DFT results

low-cristobalite gallium orthophosphate, window: 50 230 by r2SCAN -> strongest infrared line between 50 and 230 cm⁻¹ 187 cm⁻¹, strength of the strongest infrared line between 50 and 230 cm⁻¹ 41 km/mol per formula unit, strength per volume of all the infrared lines between 50 and 230 cm⁻¹ 0.73 km/mol per Å³, share of the strongest infrared line between 50 and 230 cm⁻¹ in the strength of all 1 %, highest vibration at Γ, without the longitudinal shift 1181 cm⁻¹